Calculations on Ba₂Pt₃AgSn₄ (P4̄m2, #115) with r2SCAN+D3(BJ)+SOC yield a unit cell volume (Z = 1) of 242.0 Å³.
Calculations on wurtzite AlN (P63mc) with AM05 yield a unit cell volume (4 atoms) of 41.99 Å³.
With MACE-MPA-0 (machine-learned potential), we obtain for CoNi₂Pd (Cmmm, #65) a unit cell volume of 97.89 Å³ and a number of formula units Z of 2.
With r²SCAN, we obtain for Al₄La (I4/mmm, #139) a unit cell volume of 211.7 Å³ and a number of atoms in the cell of 10.